Calculated properties

MACE-MPA-0 (machine-learned potential) run on Pb2Sc2O5 (C2/m, no. 12) finished: volume = 16.1 Å³/atom
r2SCAN+rVV10 shifted to the HSE06 gap run on Ba2CaSb2 (Ibam, no. 72) finished: refractive index at 589 nm (along a) = 3.69, refractive index at 589 nm (along b) = 3.27, refractive index at 589 nm (along c) = 3.41
r2SCAN+rVV10 run on K3WO(SH)S3 (Pmn21, no. 31) finished: electron density of states mass = 2.8 m_e, effective density of conduction states at 300 K = 1.2e+20 per cm³, distance to the next conduction band = 0.01 eV, hole mass = 5.7 m_e, hole density of states mass = 6.8 m_e, effective density of valence states at 300 K = 4.4e+20 per cm³
PET-OMat-S (machine-learned potential) run on CsBC (P-6m2) finished: volume = 15.4 Å³/atom
GGA-PBEsol run on Zr2RuHg (P4/mmm, no. 123) (remark: without LO-TO splitting) finished: highest zone-center phonon frequency = 221 cm-1
GFN1-xTB (tight binding) run on wurtzite BeTe, external pressure of 1 GPa finished: lowest optical phonon at the zone centre (negative if imaginary) = 87.22 cm⁻¹
r²SCAN run on ZnAl2S4 (P-42m, no. 111) finished: mean Bader charge (Zn) = 0.97 e, mean Bader charge (Al) = 2.34 e, mean Bader charge (S) = -1.41 e
BEEF-vdW run on NiAu4Ag (P4/mmm, no. 123) finished: lowest optical phonon at the zone centre (negative if imaginary) = 47.48 cm⁻¹
r²SCAN run on Co2Ir (Cm) finished: bulk modulus = 261 GPa
Hartree-Fock run on Tl5Se2I (I4/mcm, no. 140), V_{Se}^0, 32 atoms per supercell (remark: doubtful) finished: calculated widest gap near the Fermi level = 3.354 eV, calculated gap between filled and empty levels = 3.354 eV
GGA-PBEsol run on K2Na2STe (P4mm, no. 99) finished: elastic constant C33 = 36.01 GPa, elastic constant C44 = 10.86 GPa, Poisson's ratio (Hill average) = 0.266, longitudinal speed of sound in a polycrystal = 3.718 km/s, transverse speed of sound in a polycrystal = 2.100 km/s, elastic Debye temperature = 224.5 K
SevenNet-0 (machine-learned potential) run on SrSc2Te4 (P2/m, no. 10) finished: bulk modulus = 29 GPa
r²SCAN run on LiAg2PSe4 (I-4, no. 82) finished: field gradient Vzz (Li) = -0.047 ×10²¹ V/m², field gradient's asymmetry (Li) = 0.00, quadrupole coupling size (Li) = 0.046 MHz, highest NQR line (Li) = 0.023 MHz, field gradient Vzz (P) = -0.11 ×10²¹ V/m², field gradient's asymmetry (P) = 0.00
r²SCAN run on Cd2AsI (I-42d) finished: formation energy = -0.46 eV/atom
optB88-vdW run on Ta4SiSe8 (F-43m, no. 216), Sb_{Si}, 1/4 substitution (remark: doubtful: it includes the strain energy of another functional's geometry) finished: substitution energy = 0.05 eV
revPBE+D3 run on orthorhombic CaCl2 (Pnnm, no. 58) finished: formation energy = -2.59 eV/atom; vs expt.: formation enthalpy -795.4 kJ/mol (298 K)
r²SCAN run on SrNiSi3 (I4mm, no. 107) finished: vibrational free energy (50 K) = 41 meV/atom, vibrational free energy (100 K) = 39 meV/atom, vibrational free energy (200 K) = 26 meV/atom, vibrational free energy (298 K) = 3 meV/atom, vibrational free energy (600 K) = -109 meV/atom, vibrational free energy (1000 K) = -316 meV/atom
optPBE-vdW run on PtAu3 (P-6m2, no. 187) finished: resistivity times mean free path, ρλ (in the basal plane) = 8.140 10⁻¹⁶ Ω m², resistivity times mean free path, ρλ (along c) = 13.36 10⁻¹⁶ Ω m²
r2SCAN+rVV10 with HSE06 band edges run on As (01-12)/single-layer MoSSe (S side down) junction (remark: this method failed a lab check: a barrier's change between two contacts, against spectra) finished: electron barrier = 0.288 eV, hole barrier = 1.659 eV
MEAM (force field) run on CoPt8 (I4/mmm, no. 139), (001) biaxial strain, ε = +0.75% finished: lowest optical phonon at the zone centre (negative if imaginary) = 98.78 cm⁻¹
r2SCAN with HSE06 band edges run on SrGa2O4 (P21, no. 4), N_{O}, 2a site (0.43, 0.17, 0.26), most favorable growth conditions for the defect finished: formation energy with Fermi level in mid gap = 2.47 eV
r²SCAN run on Sc2SiO4(CO3) (P-1) finished: electrons per atom (filled shells, Sc 3d) = 1.1, band centre from the valence band top (filled shells, Sc 3d) = -3.39 eV, electrons per atom (filled shells, Si 3p) = 0.9, band centre from the valence band top (filled shells, Si 3p) = -4.44 eV, electrons per atom (filled shells, C 2p) = 1.4, band centre from the valence band top (filled shells, C 2p) = -6.30 eV
r²SCAN run on TiIrO4 (Cmmm, no. 65) finished: mean Bader basin volume (Ti) = 7.1 Å³, mean Bader basin volume (Ir) = 11.9 Å³, mean Bader basin volume (O) = 11.2 Å³
r²SCAN run on VMoN2 (P312, no. 149) finished: density = 7.815 g/cm³, mean distance to the nearest neighbour = 2.091 Å, lattice constant a = 4.853 Å, lattice constant c = 5.467 Å, mean distance from the V site to its 6 nearest neighbours = 2.088 Å